Computed values

Formula	Symmetry	Case	Functional	Remark	Result
Zr₃BeSiB₄	P6̄, no. 174	spin-orbit: if heavy	r2SCAN meta-GGA	-	resistivity at 300 K of a square wire 8 nm wide in r2SCAN, with any correction for spin-orbit coupling 45.4 μΩ cm
Mo10B4AsP	I422	+2% uniaxial strain along [100]	DFT-LDA	-	density of states within about 0.4 eV of the Fermi level 0.690 states/eV per atom
TiZn₆	R3̄m, no. 166	-	r2SCAN meta-GGA	-	field gradient Vzz (Ti) -3.30 ×10²¹ V/m²; field gradient's asymmetry (Ti) 0.00; quadrupole coupling size (Ti) 19.7 MHz; highest NQR line (Ti) 4.23 MHz
CaCo₂In₃	Cmcm, no. 63	-	r2SCAN meta-GGA	-	quadrupole coupling size (Co) 13.3 MHz; highest NQR line (Co) 2.81 MHz
Pt₂AuTe₆	P3̄1m, no. 162	-	HSE06 hybrid DFT	-	density of states within about 0.2 eV of the Fermi level 0.393 states/eV per atom
manganese tetraborate (MnB₄O₇)	Cmcm, no. 63	-	r²SCAN+U	-	rms displacement along one axis at 0 K (Mn) 0.041 Å; rms displacement along one axis at 0 K (B) 0.049 Å; rms displacement along one axis at 0 K (O) 0.048 Å
TlY(SO₄)₂	P3̄m1, no. 164	-	r2SCAN meta-GGA	-	energy above hull 23 meV/atom; cohesive energy 4.95 eV/atom; density 3.92 g/cm³; formation energy with spin-orbit coupling -2.030 eV/atom
wurtzite-stannite Li₂CdGeS₄	-	at T = 300 K	r2SCAN meta-GGA	-	frequency below which heat is carried (50%) 33 cm-1; frequency below which heat is carried (90%) 100 cm-1
Bi₂NpO₆	Pnnm, no. 58	-	r2SCAN meta-GGA	-	distance to the next valence band of its spin 0.00 eV; distance to the valence top of the other spin 0.28 eV
Sn₂OF₂	C2/m, no. 12	holes	HSE06 + spin-orbit coupling	-	Seebeck coefficient at 300 K (doping 1e+18 per cm³) 618 μV/K; Seebeck coefficient at 300 K (doping 1e+19 per cm³) 420 μV/K; Seebeck coefficient at 300 K (doping 1e+20 per cm³) 224 μV/K; Seebeck coefficient at 300 K (doping 1e+21 per cm³) 65 μV/K
Na₂SrSbF	P4/mmm, no. 123	-	PET-MAD-S 1.6 (machine-learned potential)	-	lowest optical phonon at the zone centre (negative if imaginary) 83.21 cm⁻¹
Cs2CePmSe4	P2/m	-	r²SCAN+rVV10	4f levels left out	calculated band gap 0.81 eV
SrZnO2	Pnma	electrons	HSE06 + spin-orbit coupling	-	Seebeck coefficient at 300 K (doping 1e+18 per cm³) -356 μV/K; Seebeck coefficient at 300 K (doping 1e+19 per cm³) -170 μV/K; Seebeck coefficient at 300 K (doping 1e+20 per cm³) -49 μV/K
CsPbTlCl₆	P312, no. 149	-	HSE06+BSE	-	binding energy of the lowest direct exciton 1.421 eV; energy of the lowest bright exciton 1.709 eV
Ru₂RhCo	P2/m, no. 10	-	SevenNet-l3i5 (machine-learned potential)	-	lowest optical phonon at the zone centre (negative if imaginary) 40.09 cm⁻¹
theta-tantalum nitride	-	-2.4% (101̄0) biaxial strain	HSE06 hybrid DFT	-	density of states within about 0.2 eV of the Fermi level 0.013 states/eV per atom; energy relative to the unstrained cell 35.41 meV/atom; mean in-plane stress, positive in tension -23.15 GPa